Simulation summary

Formula	Symmetry	Case	Theory	Result
ordered Y3Sc0.5In0.5N4	P2/m	-	PET-OMat-S (machine-learned potential)	G_Hill 106.2 GPa; VRH Young's modulus 259.9 GPa; Poisson's ratio (Voigt–Reuss–Hill average) 0.224; vL (polycrystal) 7.099 km/s; transverse sound velocity vt of the polycrystalline aggregate 4.234 km/s; ΘD (elastic) 577.4 K
Na2BeGeSb2	P3m1	-	DFT-LDA	G_Hill 18.07 GPa; VRH Young's modulus 46.39 GPa; elastic stiffness c11 102.1 GPa; elastic stiffness c12 29.91 GPa; elastic stiffness c13 13.27 GPa
In5Ga2N7	R3m	-	r2SCAN meta-GGA	G_Hill 62.43 GPa; VRH Young's modulus 164.5 GPa; elastic stiffness c11 247.5 GPa; elastic stiffness c12 102.7 GPa; elastic stiffness c13 88.68 GPa
ordered In0.2Al0.8As0.2P0.2Sb0.6	P1	P1 ordering, 80% unlike pairs	PET-OMAD-S+D3(BJ) (machine-learned potential)	G_Hill 27.46 GPa; VRH Young's modulus 71.59 GPa; frequency of the highest optical mode at Γ in the computed cell 412.1 cm^-1; ΔE relative to the Cm configuration -0.773 meV per atom; Poisson's ratio (Voigt–Reuss–Hill average) 0.303; empirically predicted hardness HV 4.147 GPa
CaCd2S3	C2/m	-	PET-OMat-S (machine-learned potential)	G_Hill 29.44 GPa; VRH Young's modulus 76.46 GPa; Poisson's ratio (Voigt–Reuss–Hill average) 0.298; vL (polycrystal) 4.717 km/s; transverse sound velocity vt of the polycrystalline aggregate 2.529 km/s; ΘD (elastic) 301.4 K
CaSnS2	P4/mmm	-	DFT (PBEsol)	G_Hill 33.17 GPa; VRH Young's modulus 84.39 GPa; elastic stiffness c11 108.4 GPa; elastic stiffness c12 56.07 GPa; elastic stiffness c13 20.11 GPa; elastic stiffness c33 146.5 GPa
AgPtAu6	I4/mmm	-	EAM (force field)	G_Hill 30.90 GPa; VRH Young's modulus 87.30 GPa; elastic stiffness c11 187.4 GPa; elastic stiffness c12 153.1 GPa; elastic stiffness c13 157.1 GPa; elastic stiffness c33 192.3 GPa
CdHf2Mo	P4/mmm	-	PET-MAD-S 1.6 (machine-learned potential)	G_Hill 54.56 GPa; VRH Young's modulus 141.6 GPa; elastic stiffness c11 185.5 GPa; elastic stiffness c12 88.68 GPa; elastic stiffness c13 85.19 GPa; elastic stiffness c33 164.2 GPa